Calculated properties

Crystal  Space group  Method  Result
Hf3Ni2Si3  Cmcm  r²SCAN  rms atomic displacement of hafnium per Cartesian direction at 298 K 0.059 angstrom; rms atomic displacement of nickel per Cartesian direction at 298 K 0.073 angstrom; rms atomic displacement of silicon per Cartesian direction at 298 K 0.066 angstrom
BaCo2Sn2O7  C2/m, no. 12  r2SCAN+U  rms atomic displacement of barium per Cartesian direction at 298 K 0.082 angstrom; rms atomic displacement of cobalt per Cartesian direction at 298 K 0.071 angstrom; rms atomic displacement of tin per Cartesian direction at 298 K 0.055 angstrom; rms atomic displacement of oxygen per Cartesian direction at 298 K 0.084 angstrom
KAuO  I4/mmm, no. 139  r²SCAN  rms atomic displacement of potassium per Cartesian direction at 298 K 0.130 angstrom; rms atomic displacement of gold per Cartesian direction at 298 K 0.113 angstrom; rms atomic displacement of oxygen per Cartesian direction at 298 K 0.122 angstrom
Ba6PtTi5O18  P3m1  r²SCAN  rms atomic displacement of barium per Cartesian direction at 298 K 0.079 angstrom; rms atomic displacement of platinum per Cartesian direction at 298 K 0.053 angstrom; rms atomic displacement of titanium per Cartesian direction at 298 K 0.069 angstrom; rms atomic displacement of oxygen per Cartesian direction at 298 K 0.082 angstrom
double perovskite La2CoTiO6  -  r2SCAN+U  rms atomic displacement of lanthanum per Cartesian direction at 298 K 0.075 angstrom; rms atomic displacement of cobalt per Cartesian direction at 298 K 0.066 angstrom; rms atomic displacement of titanium per Cartesian direction at 298 K 0.064 angstrom; rms atomic displacement of oxygen per Cartesian direction at 298 K 0.084 angstrom
Zn2Ti3O8  P4332  r²SCAN  rms atomic displacement of zinc per Cartesian direction at 298 K 0.077 angstrom; rms atomic displacement of titanium per Cartesian direction at 298 K 0.073 angstrom; rms atomic displacement of oxygen per Cartesian direction at 298 K 0.078 angstrom
Mo2TeSe3  P3m1, no. 156  r2SCAN+rVV10  rms atomic displacement of molybdenum per Cartesian direction at 298 K 0.069 angstrom; rms atomic displacement of tellurium per Cartesian direction at 298 K 0.075 angstrom; rms atomic displacement of selenium per Cartesian direction at 298 K 0.077 angstrom
I-Cu2WS4  -  r2SCAN+rVV10  rms atomic displacement of copper per Cartesian direction at 298 K 0.124 angstrom; rms atomic displacement of tungsten per Cartesian direction at 298 K 0.090 angstrom; rms atomic displacement of sulfur per Cartesian direction at 298 K 0.115 angstrom